DFT results

compound; symmetry; method; result
BaCaBiH; P-6m2; LDA; cell volume (Z = 1) 109.5 Å³
SrMnCoP2; I-4m2; r2SCAN; "cell volume 165.3 Å³; number of atoms in the cell 10; volume per atom 16.53 Å³"